Calculated properties

We ran DFT (r2SCAN) on Yb4Ni13C4 (Cmmm) and found that its energy of formation is -0.25 eV/atom.
We ran DFT (r2SCAN) on Sr2ScAlO5 (Cmc21) (temp. 600 K) and found that its lattice thermal conductivity is 2.7 W/(m K), its isotopically pure lattice thermal conductivity is 2.7 W/(m K), its lattice thermal conductivity in 100 nm grains is 2.3 W/(m K), its lattice thermal diffusivity is 0.94 mm²/s, its isochoric heat capacity is 2.86 MJ/(m³ K) and its heat capacity weighted anharmonic linewidth percent of frequency is 4.6.
We ran r2SCAN+rVV10 on Ta2VS6 (Cm) and found that its energy of formation is -1.17 eV/atom.
We ran PET-OMat-S (machine-learned potential) on Na4Cu2PSb (Amm2) and found that its volume is 22.4 Å³/atom.
We ran r2SCAN+rVV10 on CeScI6 (P-31m) and found that its electron mass (in the ab plane) is 11 m_e and its electron mass (along c) is 9.1 m_e.
We ran r2SCAN with HSE06 band edges on Br on S's site in vysotskite (PdS) (P42/m) (in the growth that favours it most) (remark: further charges may be stable) and found that its formation energy with Fermi level in mid gap is 0.55 eV.
When Sr8P5F (I-4) is calculated with r2SCAN+rVV10 shifted to the HSE06 gap, the calculated onset above band gap is 0.28 eV, the onset of direct absorption at 10 per μm is 2.64 eV, the direct absorption at 589 nm is 2.4 per μm and the efficiency of an ideal solar cell 0.5 μm thick by direct absorption is 22.2 %.
We ran DFT (r2SCAN) on Pd6GeSb2 (P-62m) and found that its permittivity at 633 nm (ε1) is -4.1 and its permittivity at 633 nm (ε2) is 28.